r2SCAN+rVV10 predicts that CdP4O11 in P-1 has a unit cell volume of 835.2 Å³ and a number of formula units Z of 4. r2SCAN predicts that Ti2GeC in R3m has a unit cell volume (hexagonal axes) of 160.0 Å³ and a number of formula units Z of 3. PET-OMat-S (machine-learned potential) gives MnZnS2 in Cm a unit cell volume of 169.4 Å³ and a number of formula units Z of 2. r2SCAN gives PbO in P4/nmm a unit cell volume of 84.80 Å³ and a number of atoms in the cell of 4.